Computed values

PdTi<sub>3</sub>Te<sub>6</sub> [R-3, No. 148] by DFT-r2SCAN => average Bader volume of Pd 18.6 Å3, average Bader volume of Ti 11.1 Å3, average Bader volume of Te 33.7 Å3
Sc<sub>10</sub>Ge<sub>3</sub>Bi<sub>3</sub> [P-62m, No. 189] by DFT-r2SCAN => net magnetization 0.00 Bohr magnetons per atom
Hf<sub>5</sub>S<sub>7</sub>Se<sub>3</sub> [Cm, No. 8], free-standing 2D crystal, 1L by DFT-PBEsol => calculated minimum direct band gap 0.884 eV
YSc<sub>2</sub>AgO [P4/mmm, No. 123] by DFT-r2SCAN => O-site V<sub>zz</sub> -0.52 ×10²¹ V/m², η<sub>Q</sub>(O) 0.00, O NQCC (absolute value) 0.319 MHz, highest-frequency O NQR line 0.096 MHz
Sc<sub>2</sub>AgIn [Fm-3m, No. 225] by DFT-HSE06 => volume 21.4 Å³/atom
Co<sub>2</sub>PtAl<sub>4</sub> [Imm2, No. 44] by SevenNet-l3i5 (machine-learned potential) => lowest optical phonon frequency at Γ (imaginary shown as negative) -40.98 cm^-1
Co3Ni2AgIn2 [R3m] by r2SCAN+rVV10 => net magnetization 0.78 Bohr magnetons per atom
C<sub>6</sub>H<sub>26</sub>N<sub>4</sub>O<sub>10</sub>S<sub>2</sub> [P-1, No. 2] by r2SCAN+rVV10 => distance to the convex hull 86 meV/atom, E<sub>coh</sub> per atom 4.02 eV per atom, ρ 1.63 g/cm³
Pm-3m HfRu(110) on P2/c MgWO4(010) by r2SCAN+rVV10 => shortest film–substrate distance 2.16 angstrom, interfacial dipole shift 0.77 eV
RbTmMo<sub>2</sub>O<sub>8</sub> [C2/c, No. 15] by DFT-HSE06 (remark: 4f levels left out) => calculated energy band gap 4.56 eV
NbPt2 [Immm] by DFT-r2SCAN => plasma frequency along the a axis 8.4 eV, plasma frequency along the b axis 5.9 eV, Drude plasma energy ħω_p in the c direction 3.8 eV
BeCuGaS<sub>3</sub> [Cm, No. 8], constrained to the BeCuGaSe<sub>3</sub> lattice by DFT-PBEsol => lowest optical phonon frequency at Γ (imaginary shown as negative) 72.68 cm^-1
YFe4As2 [P42/mnm] by DFT-r2SCAN => Drude plasma energy ħΩ_p 2.76 eV, root-mean-square Fermi velocity 3.17 ×10⁵ m/s, ρ<sub>0λ</sub> product 24.4 ×10⁻¹⁶ Ω m², ħω_p,min 2.33 eV, largest intraband plasma frequency 3.46 eV, resistivity × MFP along the best axis 16.6 ×10⁻¹⁶ Ω m²
Co<sub>3</sub>(C<sub>2</sub>O<sub>4</sub>)(SeO<sub>3</sub>)<sub>2</sub> [C2/m, No. 12] by r2SCAN+U shifted to the HSE06 gap => long-wavelength refractive index 1.86, ε<sub>inf</sub> 3.45, refractive index at 589 nm 1.90, optical birefringence (λ → ∞) 0.159, birefringence Δn at 589 nm 0.173, reciprocal dispersive power 30
Sc<sub>11</sub>Ru<sub>4</sub> [Fm-3m, No. 225] by DFT-r2SCAN => formation energy -0.41 eV per atom
NbW<sub>5</sub>Mo<sub>4</sub> [P4/mmm, No. 123], neutral missing molybdenum atom, Wyckoff position 2g (0, 0, 0.2), Mo-rich limit by DFT-r2SCAN (remark: ends as W on Mo's site beside a vacancy of W) => formation energy before geometry optimization 4.18 eV, ΔM<sub>net</sub> 0.0 μB
Ag(111) on tetragonal GeO<sub>2</sub>(100), fit 3 by r2SCAN+rVV10 with HSE06 band edges (remark: this method failed a lab check: a barrier's change between two metals on one substrate) => barrier height Φ<sub>Bn</sub> -0.246 eV, barrier height Φ<sub>Bp</sub> 4.00 eV
ScZn3InO6 [R3m], at 4 GPa by DFT-r2SCAN => volume 12.1 Å³/atom
(1 1 1)-oriented orthorhombic chromium(III) vanadate surface by r2SCAN+U+rVV10 => γ<sub>surf</sub> 1.35 J/m^2
HfMo<sub>2</sub>O [Cmmm, No. 65] by LAK => formation energy -0.71 eV per atom
YIr2Ge2 [P4/nmm] by DFT-r2SCAN => average Bader volume of Y 15.0 Å3, average Bader volume of Ir 22.4 Å3, average Bader volume of Ge 14.4 Å3
monoclinic hafnium(IV) oxide, complex formed by a carbon dopant on an oxygen site and a niobium dopant on a hafnium site by PBE0 => binding energy of the complex (C<sub>O</sub><sup>3+</sup> + Nb<sub>Hf</sub><sup>+</sup> ⇌ (C<sub>O</sub>–Nb<sub>Hf</sub>)<sup>4+</sup>, positive if bound) -0.24 eV, binding energy of the complex (C<sub>O</sub><sup>2+</sup> + Nb<sub>Hf</sub><sup>+</sup> ⇌ (C<sub>O</sub>–Nb<sub>Hf</sub>)<sup>3+</sup>, positive if bound) 0.53 eV, binding energy of the complex (C<sub>O</sub><sup>+</sup> + Nb<sub>Hf</sub><sup>+</sup> ⇌ (C<sub>O</sub>–Nb<sub>Hf</sub>)<sup>2+</sup>, positive if bound) 0.77 eV, binding energy of the complex (C<sub>O</sub><sup>2-</sup> + Nb<sub>Hf</sub><sup>+</sup> ⇌ (C<sub>O</sub>–Nb<sub>Hf</sub>)<sup>-</sup>, positive if bound) 1.72 eV, binding energy of the complex (C<sub>O</sub><sup>2-</sup> + Nb<sub>Hf</sub><sup>0</sup> ⇌ (C<sub>O</sub>–Nb<sub>Hf</sub>)<sup>2-</sup>, positive if bound) 0.49 eV, binding energy of the complex (C<sub>O</sub><sup>2-</sup> + Nb<sub>Hf</sub><sup>-</sup> ⇌ (C<sub>O</sub>–Nb<sub>Hf</sub>)<sup>3-</sup>, positive if bound) -0.48 eV
silver aluminium diselenide [P3m1, No. 156], (0001) biaxial strain, ε<sub>∥</sub> = -1.5%, ε<sub>⊥</sub> = 0 by OFR2 => calculated energy band gap 1.21 eV [experiment: unstrained AgAlSe2 (chalcopyrite, I-42d): band gap 2.55 eV]
Ba<sub>3</sub>SnP<sub>3</sub> [P2<sub>1</sub>/c, No. 14], missing tin atom by r2SCAN+rVV10 with HSE06 band edges (remark: further charges may be stable) => trap level E<sub>t</sub> − E<sub>v</sub> (2+/0) 0.67 eV, trap depth E<sub>c</sub> − E<sub>t</sub> (2+/0) 0.71 eV, trap level E<sub>t</sub> − E<sub>v</sub> (0/3-) 0.80 eV, trap depth E<sub>c</sub> − E<sub>t</sub> (0/3-) 0.58 eV, trap level E<sub>t</sub> − E<sub>v</sub> (3-/4-) 0.88 eV, trap depth E<sub>c</sub> − E<sub>t</sub> (3-/4-) 0.49 eV